{"compound": "Ba2ZrCrO6", "space_group": "I4/mmm", "method": "PBEsol+DMFT", "maximum long-time d-shell magnetic moment in the paramagnetic phase [Bohr magnetons]": 1.965, "largest instantaneous d-shell moment m_inst [Bohr magnetons]": 2.315}
{"compound": "Ti6PtSn2", "space_group": "P-62m, hexagonal", "method": "PBEsol+DMFT", "maximum long-time d-shell magnetic moment in the paramagnetic phase [Bohr magnetons]": 0.239, "largest instantaneous d-shell moment m_inst [Bohr magnetons]": 1.697, "m*/m_band": 1.259}
{"compound": "MnFe6Ge", "space_group": "P-6m2, hexagonal", "method": "PBEsol+DMFT", "maximum long-time d-shell magnetic moment in the paramagnetic phase [Bohr magnetons]": 3.359, "largest instantaneous d-shell moment m_inst [Bohr magnetons]": 3.574}
{"compound": "CoPtPdNi", "space_group": "I-4m2, tetragonal", "system": "(100) surface, film 5.6 angstroms in thickness", "method": "PBEsol+DMFT", "maximum long-time d-shell magnetic moment in the paramagnetic phase [Bohr magnetons]": 1.879, "largest instantaneous d-shell moment m_inst [Bohr magnetons]": 2.008}
{"compound": "V2Ru3", "space_group": "I4/mmm, tetragonal", "system": "zirconium atom occupying a vanadium lattice site (Zr_V), 1 out of 10", "method": "PBEsol+DMFT", "maximum long-time d-shell magnetic moment in the paramagnetic phase [Bohr magnetons]": 0.144, "largest instantaneous d-shell moment m_inst [Bohr magnetons]": 1.796}
{"compound": "WC-type molybdenum monophosphide", "method": "PBEsol+DMFT", "maximum long-time d-shell magnetic moment in the paramagnetic phase [Bohr magnetons]": 0.030, "largest instantaneous d-shell moment m_inst [Bohr magnetons]": 1.715, "m*/m_band": 1.092}
{"compound": "Mo3AlGa2Sb3", "space_group": "Fmm2, orthorhombic", "system": "(100) plane strained biaxially by -2.4%", "method": "PBEsol+DMFT", "maximum long-time d-shell magnetic moment in the paramagnetic phase [Bohr magnetons]": 0.076, "largest instantaneous d-shell moment m_inst [Bohr magnetons]": 1.711, "m*/m_band": 1.083}
{"compound": "Ta3RhCo4Ir4", "space_group": "P2/m, monoclinic", "method": "PBEsol+DMFT", "maximum long-time d-shell magnetic moment in the paramagnetic phase [Bohr magnetons]": 0.268, "largest instantaneous d-shell moment m_inst [Bohr magnetons]": 1.483, "m*/m_band": 1.345}
{"compound": "Sr3Ni", "space_group": "P6_322, hexagonal", "system": "in the Sr3Pt lattice", "method": "PBEsol+DMFT", "maximum long-time d-shell magnetic moment in the paramagnetic phase [Bohr magnetons]": 0.005, "largest instantaneous d-shell moment m_inst [Bohr magnetons]": 0.773, "m*/m_band": 1.014}
{"compound": "RhAl7", "space_group": "P4/mmm, tetragonal", "method": "PBEsol+DMFT", "maximum long-time d-shell magnetic moment in the paramagnetic phase [Bohr magnetons]": 0.032, "largest instantaneous d-shell moment m_inst [Bohr magnetons]": 1.122, "m*/m_band": 1.014}
{"compound": "3R-niobium(IV) selenide", "system": "-1.5% [11-20] uniaxial strain", "method": "PBEsol+DMFT", "maximum long-time d-shell magnetic moment in the paramagnetic phase [Bohr magnetons]": 0.265, "largest instantaneous d-shell moment m_inst [Bohr magnetons]": 1.713, "m*/m_band": 1.186}
{"compound": "HfTa2NbC3", "space_group": "R3m, rhombohedral", "method": "PBEsol+DMFT", "maximum long-time d-shell magnetic moment in the paramagnetic phase [Bohr magnetons]": 0.061, "largest instantaneous d-shell moment m_inst [Bohr magnetons]": 1.678, "m*/m_band": 1.022}
{"compound": "Pd2Pt2Al", "space_group": "I4/mmm, tetragonal", "system": "+2% [100] uniaxial strain", "method": "PBEsol+DMFT", "maximum long-time d-shell magnetic moment in the paramagnetic phase [Bohr magnetons]": 0.019, "largest instantaneous d-shell moment m_inst [Bohr magnetons]": 0.692, "m*/m_band": 1.006}
{"compound": "cubic perovskite SrNbO3", "space_group": "Pm-3m", "system": "+1.6% biaxial strain in the (111) plane, other dimensions held", "method": "PBEsol+DMFT", "maximum long-time d-shell magnetic moment in the paramagnetic phase [Bohr magnetons]": 0.188, "largest instantaneous d-shell moment m_inst [Bohr magnetons]": 1.497, "m*/m_band": 1.241}
{"compound": "MgTaCo6", "space_group": "P4/mmm, tetragonal", "method": "PBEsol+DMFT", "maximum long-time d-shell magnetic moment in the paramagnetic phase [Bohr magnetons]": 1.037, "largest instantaneous d-shell moment m_inst [Bohr magnetons]": 1.629, "m*/m_band": 2.184}
{"compound": "Pt5Ni4", "system": "film, in (001) orientation,, ~8 Å thick ({210} of the parent cubic lattice), outermost Ni replaced by Au", "method": "PBEsol+DMFT", "maximum long-time d-shell magnetic moment in the paramagnetic phase [Bohr magnetons]": 0.392, "largest instantaneous d-shell moment m_inst [Bohr magnetons]": 1.048, "m*/m_band": 1.361}